Task: estimate the VASP (PBE) and PyCCE result for NV⁻ + Ge(cap) in a diamond host with a ¹³C isotopic fraction of 3.55%.
Answer: A_iso(¹³C, C1) 101 MHz, average number of nuclear-spin memories per center 1.04, inhomogeneous spin coherence time 0.852 µs and transverse relaxation time T2 0.287 ms